DFT results

crystal, symmetry, functional, root-mean-square Fermi velocity [10⁵ m/s], plasma frequency along a [eV], plasma frequency along b [eV], plasma frequency along c [eV]
Y₂B₃, Cmcm, r2SCAN meta-GGA, 4.54, 2.86, 2.25, 4.58